{"formula": "tetragonal BiNa2OF5", "sg": "I4mm", "xc": "HSE06", "unit-cell volume (18 atoms) [Å³]": 325.0, "volume per atom [Å³]": 18.06}
{"formula": "orthorhombic PtY2", "sg": "Pnma", "xc": "PBEsol", "unit-cell volume [Å³]": 291.1, "number of atoms in the cell": 12}
{"formula": "tetragonal SnSiC2", "sg": "P-4m2", "xc": "PBE", "unit-cell volume [Å³]": 52.70, "number of formula units Z": 1}
{"formula": "Pt2Si", "sg": "I4/mmm", "xc": "r²SCAN+rVV10", "unit-cell volume (6 atoms) [Å³]": 91.83}
{"formula": "tetragonal RuNbSi", "sg": "P4/nmm", "xc": "LDA", "unit-cell volume [Å³]": 88.49, "number of atoms in the cell": 6}
{"formula": "W3Au", "sg": "Pm-3n", "xc": "PET-OMAD-S (machine-learned potential)", "unit-cell volume [Å³]": 126.7, "number of atoms in the cell": 8}
{"formula": "WC-type MoN", "sg": "P-6m2", "xc": "optB88-vdW", "unit-cell volume [Å³]": 20.65, "number of formula units Z": 1}
{"formula": "monoclinic RhCdSr2O6", "sg": "P21/c", "xc": "r2SCAN", "unit-cell volume [Å³]": 268.8, "number of atoms in the cell": 20, "volume per atom [Å³]": 13.44}
{"formula": "tetragonal Bi2Ag2La", "sg": "P4/nmm", "xc": "r²SCAN+rVV10", "unit-cell volume (10 atoms) [Å³]": 271.7}
{"formula": "InGaBi2", "sg": "P-4m2", "xc": "PET-OMat-S (machine-learned potential)", "unit-cell volume [Å³]": 116.4, "number of formula units Z": 1}
{"formula": "trigonal Ga2PSb", "sg": "P3m1", "xc": "PBEsol", "unit-cell volume [Å³]": 96.56, "number of formula units Z": 1, "volume per atom [Å³]": 24.14}
{"formula": "orthorhombic Rb3ClI2", "sg": "Immm", "xc": "MACE-MPA-0 (machine-learned potential)", "unit-cell volume [Å³]": 556.2, "number of formula units Z": 2}
{"formula": "orthorhombic Sr4GeSi3", "sg": "Pmm2", "xc": "r2SCAN", "unit-cell volume [Å³]": 223.6, "number of formula units Z": 1}
{"formula": "orthorhombic Pb3Si6C", "sg": "Imm2", "xc": "PBEsol", "unit-cell volume [Å³]": 453.5, "number of formula units Z": 2, "volume per atom [Å³]": 22.67}
{"formula": "cubic Ru4Cu3NaO12", "sg": "Im-3", "xc": "PBE", "unit-cell volume [Å³]": 409.2, "number of atoms in the cell": 40, "volume per atom [Å³]": 10.23}
{"formula": "hexagonal ReVS2Te2", "sg": "P-6m2", "xc": "r²SCAN+D3(BJ)", "unit-cell volume (6 atoms) [Å³]": 129.3}
{"formula": "orthorhombic TiGeO4", "sg": "Cmmm", "xc": "PBEsol", "unit-cell volume (Z = 2) [Å³]": 118.6, "volume per atom [Å³]": 9.886}
{"formula": "high-temperature tetragonal NbPO5", "xc": "WC", "unit-cell volume (14 atoms) [Å³]": 167.9}
{"formula": "hexagonal ZnRu6Hf", "sg": "P-6m2", "xc": "MACE-MPA-0 (machine-learned potential)", "unit-cell volume [Å³]": 119.0, "number of atoms in the cell": 8}
{"formula": "V10Si6B", "sg": "P-31m", "xc": "r2SCAN", "unit-cell volume [Å³]": 211.0, "number of formula units Z": 1, "volume per atom [Å³]": 12.41}
{"formula": "NaCl-type SrS", "xc": "PBEsol", "unit-cell volume (Z = 4) [Å³]": 212.8}
{"formula": "monoclinic Sn4CoRuCa2", "sg": "Pm", "xc": "r2SCAN", "unit-cell volume (8 atoms) [Å³]": 173.6}
{"formula": "pure-silica chabazite (SiO2)", "xc": "r²SCAN+rVV10", "unit-cell volume (hexagonal axes) [Å³]": 2368, "number of atoms in the cell": 108}
{"formula": "monoclinic TiWSr2O6", "sg": "C2/m", "xc": "LDA", "unit-cell volume (20 atoms) [Å³]": 238.6}
{"formula": "monoclinic Cs4HCl2Br", "sg": "P2/m", "xc": "r2SCAN", "unit-cell volume (Z = 1) [Å³]": 343.1, "volume per atom [Å³]": 42.89}
{"formula": "orthorhombic CNCl", "sg": "Pmmn", "xc": "r²SCAN+rVV10", "unit-cell volume (Z = 2) [Å³]": 114.4}
{"formula": "orthorhombic GdLaO3", "sg": "Pnma", "xc": "r2SCAN", "unit-cell volume [Å³]": 315.6, "number of formula units Z": 4}
{"formula": "cubic Co3ScC", "sg": "Pm-3m", "xc": "PBE", "unit-cell volume (Z = 1) [Å³]": 55.18}
{"formula": "rock-salt SrO", "sg": "Fm-3m", "xc": "PBEsol", "unit-cell volume [Å³]": 134.4, "number of formula units Z": 4}
{"formula": "La3ZnSi3", "sg": "Cmcm", "xc": "r2SCAN", "unit-cell volume (28 atoms) [Å³]": 676.5, "volume per atom [Å³]": 24.16}
{"formula": "trigonal Al3In3Sb5As", "sg": "P3m1", "xc": "r2SCAN", "unit-cell volume [Å³]": 373.3, "number of formula units Z": 1, "volume per atom [Å³]": 31.11}
{"formula": "tetragonal InAl3Te4", "sg": "I-42m", "xc": "HISS", "unit-cell volume (16 atoms) [Å³]": 470.5}